Computed values

- Cu2Ti3AgPt4 (Pmmm): EAM (force field) cell volume V 151.2 Å³, number of formula units Z 1
- Zn5MgS2Se4 (Cm): r2SCAN cell volume V 532.5 Å³, number of atoms in the cell 24